{"formula": "AgCm3SnS7", "sg": "P63", "xc": "r2SCAN", "absolute local spin moment on curium including SOC [Bohr magnetons]": 6.54, "net spin moment with SOC [μB per formula unit]": 6.84}
{"formula": "Ga2RuO7", "sg": "P21/c, monoclinic", "xc": "r²SCAN+rVV10", "formation energy per atom [eV atom⁻¹]": -1.4}
{"formula": "Ag2BaGeS4(001) on RbCaF3(100)", "xc": "r²SCAN+rVV10 with HSE06 band edges", "valence band step from RbCaF3 to Ag2BaGeS4 [eV]": 5.05, "conduction band step from RbCaF3 to Ag2BaGeS4 [eV]": -2.04}
{"formula": "CsScS2", "sg": "P63/mmc, hexagonal", "case": "at a pressure of 1.5 GPa", "xc": "vdW-DF3-opt2", "atomic volume [Å³ per atom]": 24}
{"formula": "C14H8S2", "sg": "P21/c, monoclinic", "case": "at a pressure of 4 GPa", "xc": "SCC-DFTB+LJ (tight binding)", "electron effective mass [m0]": 3.05}
{"formula": "ilmenite-type CuVO3", "sg": "R-3, rhombohedral", "case": "H_{i} defect", "xc": "the study of a defect (r²SCAN, against HSE06's band edges)", "defect formation energy for a midgap Fermi level, minimized over the allowed atomic chemical potentials [eV]": 0.88}
{"formula": "BaAuAs", "sg": "P63/mmc, hexagonal", "xc": "r²SCAN+rVV10", "Au–As nearest-neighbor distance [angstrom]": 2.63, "Ba–Au nearest-neighbor distance [angstrom]": 3.47}
{"formula": "TlMn3S6", "sg": "P-3m1", "xc": "r2SCAN", "formation energy per atom [eV atom⁻¹]": -0.7}
{"formula": "AcCuOS", "sg": "P4/nmm, tetragonal", "xc": "r2SCAN", "hull distance [meV atom⁻¹]": 0.0, "crystal binding energy relative to isolated atoms [eV atom⁻¹]": 5.54, "mass per unit volume [g/cm³]": 7.74, "E_form (SOC) [eV atom⁻¹]": -2.233}
{"formula": "NaLuP2S6", "sg": "P-1, triclinic", "xc": "r2SCAN", "modulus of the lutetium nuclear quadrupole coupling e²Qq/h [MHz]": 942, "max. NQR freq. (Lu) [MHz]": 185}
{"formula": "Sn2Sb2Te5", "sg": "P-3m1, trigonal", "xc": "r²SCAN+rVV10", "⟨V_Bader⟩(Sn) [Å3]": 25.3, "⟨V_Bader⟩(Sb) [Å3]": 26.4, "⟨V_Bader⟩(Te) [Å3]": 37.5}
{"formula": "SrB2O4", "sg": "Pbcn, orthorhombic", "case": "for T = 300 K", "xc": "r2SCAN", "median group velocity of heat-carrying phonons along the direction of highest thermal conductivity [km/s]": 4.5}